Computed values

* RuP (space group F-43m): r²SCAN cell volume V 139.0 Å³, number of formula units Z 4
* Cu8Zn16Al7BS32 (space group I-42m): B3LYP unit cell volume (128 atoms) 2532 Å³
* Hg8S6TeSe (space group Pm): r2SCAN0+SOC cell volume V (16 atoms) 426.5 Å³
* Sn3MgSSe3 (space group R3m): vdW-DF2 (remark: doubtful: the cell's symmetry or starting geometry may have kept it from a lower structure) conventional cell volume (hexagonal axes) 709.2 Å³, number of atoms in the cell 24
* Li2Ca4Si4O13 (space group P-1): r²SCAN cell volume V (Z = 2) 566.3 Å³, volume per atom 12.31 Å³
* LaAu2Si2 (space group I4/mmm): r²SCAN cell volume V (10 atoms) 195.7 Å³
* Zr2TaRh (space group Cmmm): GGA-PBEsol conventional cell volume (Z = 2) 147.1 Å³
* LiBiO3 (space group R-3): GGA-PBEsol unit cell volume (hexagonal axes) 373.6 Å³, number of atoms in the cell 30, volume per atom 12.45 Å³